Crystal & Symmetry & Method & Unit cell volume (Z = 2) [Å³] \\
\hline
HfSnBi & P4/nmm & r²SCAN+rVV10 & 146.1 \\